Computed values

According to r2SCAN0, rock salt VN has a Debye temperature θD of 941 K. Measurements on it find a Debye temperature of 527 K (NaCl type, 298 K, diffraction, X-ray Debye-Waller factors).
At the r2SCANh level, hcp Cd shows a Debye temperature θD of 218 K. Experimentally, it has a Debye temperature of 164 K (calorimetric, from heat capacity at moderate temperatures).